{"compound": "Ni2Ga2O5", "space_group": "C2/m", "method": "r²SCAN+U", "magnetic moment per formula unit [μB]": 0.00}
{"compound": "Hf2TiSb", "space_group": "P4/mmm", "method": "TPSS", "remark": "another spin order may be lower", "net magnetic moment per f.u. [Bohr magnetons]": 0.55}
{"compound": "Sc2La", "space_group": "P-3m1", "method": "DFT-r2SCAN", "net magnetic moment per f.u. [Bohr magnetons]": 0.70}
{"compound": "Cr3AsN", "space_group": "I4/mcm", "method": "DFT-r2SCAN", "total spin moment [μB/formula unit]": 1.07}
{"compound": "PuGe3", "space_group": "P4/mmm", "method": "DFT (LDA)", "total magnetic moment [μB/formula unit]": 0.00}
{"compound": "L21 AlFeCo2", "method": "DFT-r2SCAN", "total magnetic moment per formula unit [μB]": 5.02}
{"compound": "LaMn2Si2", "space_group": "I4/mmm", "method": "DFT-PBEsol", "remark": "other calculations of this phase find no net moment", "net magnetic moment [μB per formula unit]": 3.36}
{"compound": "Os2RbO6", "space_group": "Fd-3m", "method": "MS2", "magnetic moment [μB/formula unit]": 0.00}